r2SCAN meta-GGA predicts that CaIrGe (Pnma) has an interband ε2 (3 eV) of 9.9 and an interband ε2 (5 eV) of 6.6. r2SCAN meta-GGA gives ScTi2Ta (P4/mmm) an interband ε2 (3 eV) of 14 and an interband ε2 (5 eV) of 9.8. r2SCAN meta-GGA predicts that MnPd5Sb (P4/mmm) has an interband ε2 (3 eV) of 11 and an interband ε2 (5 eV) of 4.9. r2SCAN meta-GGA predicts that ScRuSn (Cmcm) has an interband ε2 (3 eV) of 15 and an interband ε2 (5 eV) of 9.3.